Simulation summary

PrCm5N6 (C2/m, #12) by HSE06 (remark: 4f levels left out) → theoretical energy gap for one spin direction 1.96 eV
B2Hf2Ru5Si (P4/mbm, #127) by r2SCAN → density of states at the Fermi level with spin-orbit coupling 0.37 per eV per atom, spin-orbit-corrected cohesive energy E_coh 6.76 eV per atom
CaScSe2 (R-3m, #166) by r2SCAN → theoretical band gap 0.00 eV
ordered Cd0.5Zn0.5O (Pna2_1, #33), (320) surface by r2SCAN → surface energy γ 1.03 J/m2
AuCu2Sn2 (P3m1, #156) by SOGGA → theoretical band gap 0.00 eV
Co15Fe2Y2 (R-3m, #166) by r2SCAN → on-site magnetic moment m_Y -0.27 μB, on-site magnetic moment m_Fe 2.92 μB
Hg2GeO4 (Fddd) by r2SCAN + SOC (remark: The undoped crystal's own electrons and holes change the coefficient by 10 μV/K or more up to 10¹⁸ per cm³ at 900 K, and the second set's often at heavier doping and lower temperature too. Those values hang on the gap, and on giving electrons and holes the same relaxation time. r2SCAN usually makes a gap too narrow. HSE06 gives these bands a gap of 2.47 eV) → thermopower S (undoped, T = 900 K) -761 μV K⁻¹
B11 AgTi, +1.6% axial strain in the [110] direction by BEEF-vdW → lowest ω_opt(Γ) (< 0 if imaginary) 83.37 cm-1